{"compound": "a-Hf0.76Al0.24O0.752N0.752", "method": "r2SCAN+rVV10", "remark": "a learned potential made the glass; this method failed its lab check; its conductivities tend to be low", "vibrational thermal conductivity at 100 K in the Allen–Feldman model [W/m·K]": 0.366, "vibrational thermal conductivity at 150 K in the Allen–Feldman model [W/m·K]": 0.507, "vibrational thermal conductivity at 200 K in the Allen–Feldman model [W/m·K]": 0.624, "vibrational thermal conductivity at 250 K in the Allen–Feldman model [W/m·K]": 0.714, "vibrational thermal conductivity at 400 K in the Allen–Feldman model [W/m·K]": 0.868, "vibrational thermal conductivity at 500 K in the Allen–Feldman model [W/m·K]": 0.917}
{"compound": "La2O4", "space_group": "C2/m", "method": "r2SCAN meta-GGA", "bandgap pressure coefficient αP [meV/GPa]": -5.8, "calculated band gap volume deformation potential [eV]": 0.71, "calculated direct band gap deformation potential ∂Eg,dir/∂ln V [eV]": -0.26, "K [GPa]": 123}
{"compound": "C24H34Cl4N2O4Ti", "space_group": "P-1", "method": "r2SCAN+rVV10", "occupation n_2p per C atom": 2.8, "barycentre of the filled part of the C 2p band referenced to the valence band edge Ev [eV]": -4.89, "occupation n_2p per O atom": 4.5, "barycentre of the filled part of the O 2p band referenced to the valence band edge Ev [eV]": -3.85, "occupation n_3p per Cl atom": 5.5, "barycentre of the filled part of the Cl 3p band referenced to the valence band edge Ev [eV]": -1.82}
{"compound": "Hg2S3Zn", "space_group": "Cmc2_1", "method": "r2SCAN meta-GGA", "highest thickness-shear piezoelectric coupling K² [%]": 4.1, "highest e31,f under substrate clamping [C m⁻²]": 0.58, "largest piezoelectric energy harvesting (PEH) figure of merit [GPa]": 2.3}
{"compound": "Ti2AgC", "space_group": "P63/mmc", "method": "r2SCAN meta-GGA", "enthalpy of formation [eV/atom]": -0.5}
{"compound": "HfSSe2", "space_group": "P2_1/m", "method": "HSE06 hybrid DFT", "calculated energy gap [eV]": 1.2}
{"compound": "ZrRhPt6", "space_group": "P4/mmm", "method": "r2SCAN meta-GGA", "occupation n_4d per Zr atom": 2.9, "centre of gravity of the occupied Zr 4d states with respect to the Fermi energy [eV]": -3.76, "occupation n_4d per Rh atom": 8.2, "centre of gravity of the occupied Rh 4d states with respect to the Fermi energy [eV]": -2.37, "occupation n_5d per Pt atom": 8.9, "centre of gravity of the occupied Pt 5d states with respect to the Fermi energy [eV]": -3.55}
{"compound": "Zr2IrGa2", "space_group": "P4/mbm", "method": "r2SCAN meta-GGA", "ε2 at 3 eV excluding the intraband (Drude) term": 15, "ε2 at 5 eV excluding the intraband (Drude) term": 9.0}
{"compound": "LaSbZr", "space_group": "P4/nmm", "method": "r2SCAN+rVV10", "average interband ε₂ between 800 and 2500 nm": 22}
{"compound": "GaNi3", "space_group": "Pm-3m", "method": "r2SCAN meta-GGA", "volume [Å³/atom]": 11}
{"compound": "Al3NiTa2", "space_group": "R-3m", "method": "r2SCAN meta-GGA", "CIE 1976 lightness": 75, "a*": 3, "CIELAB yellow-blue coordinate b*": -3, "CIE 1976 a,b chroma": 5}
{"compound": "C19H16N4O", "space_group": "Cc", "method": "r2SCAN+rVV10", "average Bader volume per C atom [Å3]": 10.6, "average Bader volume per H atom [Å3]": 5.9, "average Bader volume per O atom [Å3]": 16.7, "average Bader volume per N atom [Å3]": 14.2}
{"compound": "AlHfSc", "space_group": "I4mm", "method": "r2SCAN meta-GGA", "ε2 at 0.5 eV excluding the intraband (Drude) term": 39, "ε2 at 0.75 eV excluding the intraband (Drude) term": 42, "ε2 at 1 eV excluding the intraband (Drude) term": 37, "ε2 at 1.25 eV excluding the intraband (Drude) term": 30, "ε2 at 1.5 eV excluding the intraband (Drude) term": 26, "ε2 at 2 eV excluding the intraband (Drude) term": 22}
{"compound": "Mo3S5SnTe3", "space_group": "P3m1", "method": "rVV10", "remark": "doubtful", "DOS within ~0.4 eV of EF [states/eV per atom]": 0.253}
{"compound": "GaGeTe3", "space_group": "P-31m", "method": "DFT-LDA", "calculated energy gap [eV]": 0.0}
{"compound": "Au3FeTi4", "space_group": "P4/mmm", "method": "DFT (PBEsol)", "calculated energy gap [eV]": 0.0}